Simulation summary

formula & symmetry & functional & result \\
\hline
tetragonal Sn$_{2}$Ir$_{2}$La & P4/nmm & r2SCAN & bulk modulus K 137 GPa \\
monoclinic PdN$_{2}$F$_{2}$ & C2/m & r²SCAN+rVV10 and r²SCAN & wavenumber of the most intense infrared band 443 cm-1; integrated IR intensity (strongest peak) 482 km/mol; total IR intensity 568 km/mol; frequency of the highest polar LO mode 547 cm-1 \\
hexagonal Bi$_{3}$Zr$_{2}$Sc$_{3}$ & P6$_{3}$/mcm & r2SCAN & C11 139 GPa; C12 73.4 GPa; C13 39.2 GPa; C33 167 GPa; C44 35.9 GPa \\
TcB3O8 & P212121 & r²SCAN+rVV10 & mass density 2.84 g/cm3; energy relative to the most stable decomposition products 48 meV atom⁻¹; cohesive energy 6.11 eV/atom \\